Computed values

Formula & Symmetry & System & Theory & Remark & Result \\
\hline
CGaMo2 MAX phase & P63/mmc, hexagonal & for T = 300 K & r²SCAN & metallic, and in good metals electrons carry most of the heat; the lattice part leaves out scattering by electrons, so may be too high & electron thermal conductivity ke at room temperature (WF law) 23 W/m·K; lattice thermal conductivity (kL) 8.6 W/m·K; isotope-pure lattice thermal conductivity (LTC) 9.4 W/m·K; κL at 100 nm grain size 6.7 W/m·K; thermal diffusivity of the lattice 3.3 mm²/s; heat capacity at constant volume (Cv) 2.63 MJ/(m³ K); heat-capacity-weighted anharmonic linewidth-to-frequency ratio in percent 1.0 \\
BaSn2Te3 & P-3m1, trigonal & - & r2SCAN+rVV10 & without LO-TO splitting & ω_max(Γ) 134 cm⁻¹ \\
Sc3Mg2Ir & Cmmm & - & r²SCAN & - & hyperbolic window width 0.00 eV; interband ε2 averaged over 800–2500 nm 35 \\
R3m KNO3(11-20) on Fm-3m PbTe(100) & - & - & r2SCAN+rVV10 with HSE06 band edges & - & valence band step from the substrate to the film -3.25 eV; conduction band step from the substrate to the film 1.42 eV \\
O4SiSr2 & Fddd, orthorhombic & - & rigid-ion Morse (force field) & - & bulk modulus K 70 GPa \\
Ca2P2Se6 & P21/c, monoclinic & - & r²SCAN & - & C44 22.8 GPa; C55 19.0 GPa; C66 20.0 GPa; C15 -0.7 GPa; C25 -0.7 GPa; C35 1.6 GPa \\
AgCdNaSSe & P3m1, trigonal & +3% axial strain in the [1-100] direction & r²SCAN & - & strain energy 3.006 meV/atom; longitudinal stress in uniaxial tension (+) or compression (−) 1.474 GPa \\
F5KSn & C2/c, monoclinic & - & r²SCAN & - & ΔE_hull 10 meV/atom; cohesive energy 4.08 eV atom⁻¹; volumetric mass density 3.12 g/cm3; SOC-corrected formation energy -2.865 eV atom⁻¹ \\
HfO3Sr & Cmcm, orthorhombic & (010) facet, top layer O, then Hf2O2, from the bulk band edges & r²SCAN & - & surface EA 1.39 eV \\
CGeSiY4 & Cmcm, orthorhombic & - & r²SCAN & - & optical dielectric constant (real part, 633 nm) 8.4; imaginary part of the dielectric function at 633 nm 17 \\
Ni3W & P63/mmc, hexagonal & (11-20) biaxial strain, ε∥ = +3.6%, ε⊥ = 0 & MEAM (force field) & - & strain energy 57.36 meV/atom; avg. in-plane stress (+ = tension) 19.80 GPa \\
Cl6Rb3Ti & C2/c, monoclinic & - & r2SCAN+U+rVV10 & - & ΔE_hull 0.0 meV/atom; volumetric mass density 2.98 g/cm3 \\
CrCs2NiS4 & Fddd, orthorhombic & - & r2SCAN+rVV10 & - & magnetic moment per atom 0.00 μ_B/atom \\
SbSc2Y & Cmcm, orthorhombic & - & r2SCAN+rVV10 & - & largest spin magnetic moment in an atom-centered sphere 0.40 Bohr magnetons; stabilization energy of the best altermagnetic state over the best competing magnetic state -8.0 meV per magnetic atom \\
Fe3Au8 & C2/m & no spin & HSE06 & - & D(E) averaged from about 0.4 eV below to about 0.4 eV above EF 0.394 states/eV per atom \\
ordered Ga0.5Al0.5Sb & P-4m2, tetragonal & aluminum-on-gallium antisite defect, growth conditions giving the lowest defect formation energy & r2SCAN+rVV10 with HSE06 band edges & - & energy of defect formation with the Fermi level at the gap centre 0.01 eV \\
Cl2F2PbTl2 & I4/mmm, tetragonal & - & r2SCAN+rVV10 & - & hole eff. mass (ab plane) 0.39 mₑ \\
Ba2YCu5S6 & C2/m & - & HSE06 & - & theoretical min. direct gap 2.07 eV; theoretical SOC-corrected band gap 1.82 eV \\
Sr3Rh2Ga9 & Immm & - & r²SCAN & - & hyperbolic window width 0.00 eV; interband ε2 averaged over 800–2500 nm 36 \\
black orthorhombic CsI3Pb & - & - & HSE06 & - & theoretical Eg (direct) 3.307 eV \\
Ag2FeO8Ru & I-4, tetragonal & - & AM05 & doubtful: it includes the strain energy of another functional's geometry & enthalpy of mixing ΔH_mix from the I41/a end members RuAgO4 and FeAgO4 -3.430 meV/atom \\
Co8FeY3 & R-3m, rhombohedral & - & r²SCAN & - & ΔEf -0.09 eV atom⁻¹ \\
C3H12NNaO8P2 & P-1 & (001) surface, ending in H over O (out of HO), H (out of HO), HO and 2 H, from the bulk band edges & r2SCAN+rVV10 & - & valence band maximum below the vacuum level 5.47 eV \\
I-4 Ni3P(110)/P-4m2 InGaSb2(100) [zincblende (110)] interface & - & - & r2SCAN+rVV10 & - & shortest nearest-neighbor distance across the interface 2.43 Å; interfacial dipole energy 0.46 eV \\
CaIr2P2 & P3221 & Si on P's site & HSE06 & - & E(0/−) - E_VBM 0.00 eV; E_CBM - E(0/−) 0.72 eV \\
LaNi2Pb & Pmma, orthorhombic & - & PBEsol & - & D(E) averaged from about 0.4 eV below to about 0.4 eV above EF 0.733 states/eV per atom \\
K4LiN3Sn2 & P212121, orthorhombic & - & r²SCAN & - & ΔEf -0.25 eV atom⁻¹ \\
CuInNi2 & I4/mmm, tetragonal & - & PBEsol & - & direction-averaged ρλ 9.871 10⁻¹⁶ Ω m²; ab-plane ρ × λ 13.23 10⁻¹⁶ Ω m²; product of resistivity and electron mean free path along the c direction 6.547 10⁻¹⁶ Ω m²; Poisson's ratio (Hill) 0.338; longitudinal wave velocity of the polycrystalline aggregate 5.061 km s⁻¹; isotropic aggregate VS 2.506 km s⁻¹ \\
F6InNb & Fm-3m, cubic & - & PBEsol & - & static dielectric constant ε0 8.6 \\
amorphous hafnium-silicon-nitrogen-oxygen (18.2 at.% Hf, 18.2 at.% Si, 18.2 at.% N and 45.5 at.% O) & - & carbon in an interstitial position & HSE06 & this method failed its lab check in oxides; a learned potential made the glass & standard deviation of the (0/-2) charge transition level above the VBM across sites 0.51 eV; standard deviation of the (+2/-2) charge transition level above the VBM across sites 0.31 eV \\
O4PuSr2 & Pbam, orthorhombic & - & r²SCAN & - & electron DOS mass mde 21 mₑ; effective conduction band density of states (300 K) 2.3e+21 per cm³; separation between the lowest conduction band and the next one of the same spin 0.00 eV; hole effective mass 19 mₑ; hole DOS mass mdh 15 mₑ; NV (300 K) 1.4e+21 per cm³ \\
CrCuMg30O32 & P4/mmm, tetragonal & - & r2SCAN+U shifted to the HSE06 gap & - & direct absorption onset at α = 1 μm⁻¹ 3.50 eV; theoretical E_onset − Eg 0.49 eV; direct absorption onset at α = 10 μm⁻¹ 3.54 eV; α_direct at λ = 589 nm 0.00 per μm; ideal solar conversion efficiency of a 0.5 micron thick PV cell without phonon-assisted absorption 1.3 % \\